With r2SCAN+U, we obtain for BaMo3(BO3)4 (C2) an energy of formation of -2.49 eV per atom.
With r²SCAN, we obtain for tetragonal Ta₅RhPt₄ (#123) an energy of formation of -0.65 eV per atom.
With r2SCAN+rVV10, we obtain for trigonal CsTmCdBr₆ (#149) an energy of formation of -1.75 eV per atom.
With r2SCAN+rVV10, we obtain for monoclinic C₅H₅BrCuN₃O₂ (#14) an energy of formation of -0.16 eV per atom.
Calculations on monoclinic Ag₅TeO₄ (#12) with r²SCAN yield an energy of formation of -0.41 eV per atom.
With r²SCAN, we obtain for hexagonal NaReN₂ (#194) an energy of formation of -0.49 eV per atom.
With r²SCAN, we obtain for monoclinic Ca₂GaIrO₆ (#14) an energy of formation of -2.16 eV per atom.
With PET-OMAD-S (machine-learned potential), we obtain for tetragonal ordered Ta₀.₅Nb₀.₅Pt₄ (#83) an energy of formation of -0.58 eV per atom.
Calculations on monoclinic barium stannate (#14) with r²SCAN yield an energy of formation of -2.35 eV per atom.
Calculations on cubic Cs₂NaInAt₆ (#225) with r2SCAN+rVV10 yield an energy of formation of -1.04 eV per atom.
With r2SCAN+rVV10, we obtain for trigonal LiSbTe₂ (#164) an energy of formation of -0.49 eV per atom.
Calculations on tetragonal AgIn₂SbTe₂ (#119) with r2SCAN+rVV10 yield an energy of formation of -0.28 eV per atom.
Calculations on tetragonal Ba₄SnS₅ (#79) with r2SCAN+rVV10 yield an energy of formation of -2.04 eV per atom.
Calculations on hexagonal LiV₃B₈ (#191) with r²SCAN yield an energy of formation of -0.64 eV per atom.
With r²SCAN, we obtain for SrMo2O7 (P-1) an energy of formation of -2.45 eV per atom.
Calculations on triclinic Bi₂Sn₂O₅ (#2) with r2SCAN+rVV10 yield an energy of formation of -1.50 eV per atom.